Computed values

ZnMgS<sub>2</sub> (No. 122) was studied in r2SCAN+rVV10, where its mass per unit volume equals 3.06 g cm⁻³, its energy relative to the most stable decomposition products equals 42 meV/atom and its atomization energy per atom equals 3.71 eV/atom.